Simulation summary

Task: estimate the PET-MAD-S 1.6 (machine-learned potential) result for PtIr$_{4}$ [I4/m, tetragonal].
Answer: unit cell volume (Z = 2) 144.2 Å³ and volume per atom 14.42 Å³

Q: What does DFT (r2SCAN) give for In$_{2}$ScS$_{4}$ [Imma, orthorhombic]?
A: The unit cell volume is 653.5 Å³ and the number of atoms in the cell is 28.

Q: What does DFT (PBEsol) give for PbSrHf2O6 [P4mm]?
A: The unit cell volume is 140.1 Å³ and the number of atoms in the cell is 10.

Task: estimate the PET-MAD-S 1.6+D3(BJ) (machine-learned potential) result for Rb$_{3}$At$_{2}$IBr$_{3}$Cl$_{3}$ [Cm, monoclinic].
Answer: unit cell volume (24 atoms) 852.2 Å³

Task: estimate the DFT (PBEsol) result for Na$_{6}$BaP [R$\bar{3}$m, rhombohedral].
Answer: unit cell volume (hexagonal axes, 24 atoms) 946.0 Å³

Task: estimate the hybrid DFT (HSE06) result for RbLi2InCl6 [R-3].
Answer: unit cell volume (hexagonal axes) 850.3 Å³ and number of atoms in the cell 30

Task: estimate the DFT (PBE) result for ZnPb$_{2}$Se$_{3}$ [P$\bar{3}$m1, trigonal].
Answer: unit cell volume 157.1 Å³, number of atoms in the cell 6 and volume per atom 26.19 Å³

Task: estimate the DFT (PBEsol) result for RuZrSr$_{2}$O$_{6}$ [I4/m, tetragonal].
Answer: unit cell volume 255.6 Å³ and number of formula units Z 2

Q: What does DFT (LDA) give for AuNb$_{4}$ [I4/m, tetragonal]?
A: The unit cell volume (Z = 2) is 171.3 Å³.

Task: estimate the DFT (r2SCAN) result for Ni6ZnCdO14 [R3].
Answer: unit cell volume (hexagonal axes, 66 atoms) 706.3 Å³

Q: What does r²SCAN+D3(BJ) give for tantalum diselenide [P6$_{3}$/mmc, hexagonal]?
A: The unit cell volume (6 atoms) is 133.5 Å³ and the volume per atom is 22.26 Å³.

Q: What does r²SCAN+D4 give for BiGeTe$_{2}$I [R3m, rhombohedral]?
A: The unit cell volume (hexagonal axes, Z = 3) is 508.9 Å³ and the volume per atom is 33.93 Å³.

Q: What does DFT (r2SCAN) give for SnLi$_{3}$ [Fm$\bar{3}$m, cubic]?
A: The unit cell volume (Z = 4) is 279.2 Å³.

Task: estimate the hybrid DFT (HSE06) result for BiHfTi$_{2}$ [P4/mmm, tetragonal].
Answer: unit cell volume (4 atoms) 79.40 Å³ and volume per atom 19.85 Å³

Task: estimate the PBE+D3(BJ) result for ordered GaSe$_{0.5}$S$_{0.5}$ [R3m, rhombohedral].
Answer: unit cell volume (hexagonal axes, 12 atoms) 276.6 Å³

Task: estimate the DFT (r2SCAN) result for ordered Cs$_{1.5}$Rb$_{0.5}$PdH$_{2}$ [Amm2, orthorhombic].
Answer: unit cell volume (20 atoms) 524.9 Å³